Calculated properties

Compound; Space group; Method; Remark; Result
rhombohedral Hf₄C₃; R-3m, rhombohedral; r2SCAN; -; "cell volume V (hexagonal axes) 298.7 Å³; number of atoms in the cell 21"
trigonal Mo₃₂SeS₆₃; P3m1, trigonal; r2SCAN+rVV10; -; "unit-cell volume 1740 Å³; number of formula units Z 1"
orthorhombic RuOsAl₆; Cmmm, orthorhombic; HSE06; -; "unit cell volume 554.2 Å³; number of formula units Z 4; volume per atom 17.32 Å³"
AgGaTeSe; I212121; r2SCAN+rVV10; -; unit cell volume (16 atoms) 435.2 Å³
orthorhombic La₃US₄; Cmmm, orthorhombic; PBE; -; "cell volume V 388.6 Å³; number of atoms in the cell 16; volume per atom 24.29 Å³"
monoclinic Cu₂InGaTe₂Se₂; C2, monoclinic; r2SCAN+rVV10; -; "volume of the unit cell 408.8 Å³; number of formula units Z 2"
orthorhombic Zn₂HgSe₃; I2₁2₁2₁, orthorhombic; HSE06; -; unit-cell volume (24 atoms) 540.5 Å³
rhombohedral La₂NH; R-3m, rhombohedral; r2SCAN; -; "unit cell volume (hexagonal axes) 221.8 Å³; number of atoms in the cell 12; volume per atom 18.48 Å³"
hexagonal WS₂; P6₃/mmc, hexagonal; LDA; -; volume of the unit cell (6 atoms) 102.8 Å³
hexagonal AsS₂; P6₃/mmc, hexagonal; vdW-DF3-opt2; -; volume of the unit cell (Z = 2) 115.2 Å³
monoclinic Ba₄IrIn; C2/c, monoclinic; r2SCAN; -; "unit cell volume 952.8 Å³; number of atoms in the cell 24; volume per atom 39.70 Å³"
monoclinic MgSc₃GeN₅; Pm, monoclinic; r2SCAN; -; "unit cell volume 237.0 Å³; number of atoms in the cell 20; volume per atom 11.85 Å³"
tetragonal Ca₃MgO₄; P4/mmm, tetragonal; r2SCAN; -; "volume of the conventional unit cell 102.6 Å³; number of atoms in the cell 8"
tetragonal Sr₂HfZrO₆; P4/mbm, tetragonal; MACE-MPA-0 (machine-learned potential); -; "unit-cell volume 283.6 Å³; number of formula units Z 2"
orthorhombic LaNi₂SiGe; Fmm2, orthorhombic; PBEsol; -; "unit-cell volume 327.4 Å³; number of atoms in the cell 20; volume per atom 16.37 Å³"
monoclinic Sn₂Ge₂SeSTe₂; Pm, monoclinic; r2SCAN+rVV10; -; "unit-cell volume 217.5 Å³; number of formula units Z 1"
trigonal InGaAlAs₃; P3m1, trigonal; PBEsol; -; "unit cell volume (Z = 1) 147.3 Å³; volume per atom 24.55 Å³"
MgAg2Se4; I41/a; r2SCAN+SOC; -; unit cell volume (Z = 4) 629.5 Å³
monoclinic Ag₂ZnGeSe₃Te; Cm, monoclinic; PET-OMAD-S (machine-learned potential); -; unit cell volume (Z = 2) 407.9 Å³
hexagonal La₂SSe₂; P-6m2, hexagonal; PET-OMat-S+D3(BJ) (machine-learned potential); -; "volume of the conventional unit cell 169.6 Å³; number of atoms in the cell 5"
tetragonal YSnSb₂; P4/mmm, tetragonal; AM05; -; "volume of the unit cell 117.7 Å³; number of formula units Z 1"
tetragonal W₂Rh₃Zn; P4/mmm, tetragonal; optB86b-vdW; -; "volume of the conventional unit cell 85.87 Å³; number of atoms in the cell 6"
monoclinic BiSb₃Te₆; Cm, monoclinic; PBE+D3(BJ); -; "volume of the unit cell 626.1 Å³; number of atoms in the cell 20"
orthorhombic Sr₂SnSe₅; P2₁2₁2, orthorhombic; r2SCAN+rVV10; -; "volume of the conventional unit cell 1728 Å³; number of atoms in the cell 64"
TlIrO3; R-3; r2SCAN+rVV10; -; "unit cell volume (hexagonal axes, Z = 6) 463.2 Å³; volume per atom 15.44 Å³"
KAg2NbS4; I-42m; PBE; -; unit-cell volume (Z = 2) 415.8 Å³
tetragonal MgScY; I4mm, tetragonal; HSE06; -; cell volume V (6 atoms) 160.5 Å³
orthorhombic WVO₄; Cmmm, orthorhombic; MACE-MPA-0 (machine-learned potential); doubtful: it relaxed to a cell whose proportions differ from the given one's by over 8%; "unit-cell volume 138.6 Å³; number of formula units Z 2"
K5PS; P4/mmm; PBEsol; -; conventional cell volume (7 atoms) 217.1 Å³
triclinic C₁₂H₃₆Cl₁₂O₆S₆Tc₃; P-1, triclinic; vdW-DF-cx; -; "volume of the conventional unit cell 1004 Å³; number of atoms in the cell 75; volume per atom 13.39 Å³"
rhombohedral Sc₂In₂Al₃N₇; R3m, rhombohedral; r2SCAN+D3(BJ)-ATM; -; "unit cell volume (hexagonal axes) 433.6 Å³; number of formula units Z 3"
FePt2Ni; P4/mmm; PBE; -; "volume of the conventional unit cell (Z = 1) 55.14 Å³; volume per atom 13.78 Å³"